{"compound": "Cu2MnHfS4", "space_group": "I-42m", "method": "r²SCAN", "remark": "without LO-TO splitting", "top optical phonon [cm-1]": 370}
{"compound": "Ir₂InBa₃O₉", "space_group": "P6₃/mmc", "method": "r²SCAN", "remark": "the magnetic order is undecided", "largest atomic moment [μB]": 0.17, "magnetisation [T]": 0.00, "size of the spin polarisation at Fermi level [%]": 0.00, "lead of parallel spins over the best other order [meV per magnetic atom]": -3}
{"compound": "Ba2CrO5", "space_group": "C2/m", "method": "r²SCAN", "electronic permittivity": 3.82, "ionic permittivity": 8.10, "refractive index": 1.96, "birefringence": 0.078, "reflectance below the gap": 0.105, "electronic polarisability [Å³ per formula unit]": 16.8}
{"compound": "Al₂Co", "space_group": "Fddd", "method": "r²SCAN", "mean Bader charge (Co) [e]": -3.24, "mean Bader charge (Al) [e]": 1.62}
{"compound": "SmCsGeS₄", "space_group": "P2₁2₁2₁", "method": "r2SCAN+rVV10 and r2SCAN", "remark": "signs depend on the cell's orientation", "piezoelectric stress coefficient (e14) [C/m²]": 0.01, "piezoelectric stress coefficient (e25) [C/m²]": -0.02, "piezoelectric stress coefficient (e36) [C/m²]": 0.04}
{"compound": "amorphous Ti58Mo24Si12W6", "method": "r²SCAN", "remark": "a learned potential made the glass", "Kubo-Greenwood resistivity at 300 K [μΩ cm]": 167}
{"compound": "B2 MnNi", "system": "[111] axis strained by +4.5%, remaining dimensions unchanged", "method": "PBEsol", "density of states within about 0.2 eV of the Fermi level [states/eV per atom]": 0.779, "mean Fermi velocity [10⁵ m/s]": 3.248, "spin polarisation near the Fermi level [%]": -63.41, "largest spin moment on one atom [μB]": 3.492, "energy relative to the unstrained cell [meV/atom]": 21.76, "uniaxial stress, positive in tension [GPa]": 12.27}
{"compound": "Sn₃TaSSe₇", "space_group": "Pm", "system": "sheet, number of layers: 1", "method": "r2SCAN+D3(BJ)", "energy of formation [eV/atom]": -0.49}
{"compound": "Ba2CaPd3O6", "space_group": "Fmmm", "system": "Ba vacancy, site 8h at 0 0.23 0, in the growth that favours it most", "method": "r2SCAN with HSE06 band edges", "remark": "further charges may be stable", "formation energy with Fermi level in mid gap [eV]": 1.10}
{"compound": "SnAlBa", "space_group": "P-6m2", "method": "r²SCAN", "states at the Fermi level per eV per atom of its element (Ba 5d)": 0.71, "states at the Fermi level per eV per atom of its element (Al 3p)": 0.35, "states at the Fermi level per eV per atom of its element (Sn 5s)": 0.022, "states at the Fermi level per eV per atom of its element (Sn 5p)": 0.18}
{"compound": "Zn₃CuPt₄Ba₂", "space_group": "P-4m2", "method": "r²SCAN", "interband ε2 (0.5 eV)": 47, "interband ε2 (0.75 eV)": 51, "interband ε2 (1 eV)": 36, "interband ε2 (1.25 eV)": 31, "interband ε2 (1.5 eV)": 22, "interband ε2 (2 eV)": 15}
{"compound": "TiMg₄N₄", "space_group": "P-1", "system": "vacant magnesium site (Vac_Mg), crystallographic site 2i, (x, y, z) = (0.24, 0.98, 0.09)", "method": "r2SCAN with HSE06 band edges", "transition level above valence band (-1/-2) [eV]": 1.14, "transition level below conduction band (-1/-2) [eV]": 1.65}
{"compound": "amorphous In73Sn27 oxide", "method": "r2SCAN+rVV10", "remark": "a learned potential made the glass; this method failed its lab check; its conductivities tend to be low", "Allen-Feldman thermal conductivity (100 K) [W/(m K)]": 0.442, "Allen-Feldman thermal conductivity (150 K) [W/(m K)]": 0.581, "Allen-Feldman thermal conductivity (200 K) [W/(m K)]": 0.678, "Allen-Feldman thermal conductivity (250 K) [W/(m K)]": 0.744, "Allen-Feldman thermal conductivity (400 K) [W/(m K)]": 0.846, "Allen-Feldman thermal conductivity (500 K) [W/(m K)]": 0.876}
{"compound": "Cu₂Y₅Sb", "space_group": "I4/mcm", "method": "r²SCAN", "states at Fermi level with spin-orbit coupling [per eV per atom]": 0.88}
{"compound": "Ni₁₉Ge₁₂", "space_group": "C2", "method": "r²SCAN", "energy of formation [eV/atom]": -0.27}
{"compound": "OsKOCl₄", "space_group": "C2/m", "system": "uniaxial [010] strain of +1.6%", "method": "MVS", "density of states within about 0.2 eV of the Fermi level [states/eV per atom]": 0.434, "spin polarisation near the Fermi level [%]": -51.05}